ordered Ba₀.₅Sr₀.₅CaOTe in P3m1 by r2SCAN+D4 -> static k value 11
Fr2AsCl5 in I4mm by PBEsol -> static k value 7
RhAsS in P2₁3 by PBEsol -> static k value 23
Ce₂BaO₄ in Pnma by r2SCAN+U and HSE06 -> static k value 24
ordered TiPtGe₀.₅Si₀.₅ in R3m, -1% biaxial strain in the (0001) plane by PBEsol (remark: doubtful) -> static k value 23
InAlSe2 in Pnma by PBEsol (remark: doubtful) -> static k value 22
RhNiCuF₆ in P4₂nm by PBEsol+U -> static k value 7
V₂CaKF₉ in C222₁ by r2SCAN+U, with PBEsol+U's ε∞ -> static k value 9